Task: estimate the r²SCAN result for the W 4f core level of delta-WN [P-6m2] (reference: tungsten, in space group 229).
Answer: EB referred to the Fermi level 32.64 eV, XPS chemical shift 1.24 eV, core-level shift in the initial-state approximation 1.63 eV and final-state contribution to the CLS -0.39 eV

Q: What does r²SCAN give for the Ge 3d core level of Y3Ge5 [Fdd2] (reference: germanium, in space group 227)?
A: The EB referred to the Fermi level is 28.78 eV, the XPS chemical shift is -0.58 eV, the core-level shift in the initial-state approximation is -0.26 eV and the final-state contribution to the CLS is -0.33 eV.